DFT results

Calculations on AlFeLiH6 [R3, #146] with r²SCAN yield a mean ΔE for complete H2 loss of 0.51 eV per molecule and a relative mass loss Δm/m_0 on full H2 removal of 6.31 %.